Simulation summary

crystal  symmetry  case  theory  result
Ag2In2TeSe3  C2  silver monovacancy, defect formation energy minimized over growth conditions  r2SCAN+rVV10 with HSE06 band edges  formation energy in the 0 charge state with the Fermi level at the valence band maximum 0.83 eV; formation energy in the -1 charge state with the Fermi level at the valence band maximum 0.88 eV
Ti2TaC3  P-3m1  -  r2SCAN meta-GGA  bulk modulus B0 285 GPa